First-principles data

r2SCAN+DMFT at 600 K with a fixed double counting, paramagnetic, from the conductivity under 0.5 eV run on NbFeB (P-62m) finished: plasma energy ħω_p from σ1(ω) below 0.5 eV in dynamical mean-field theory = 3.53 eV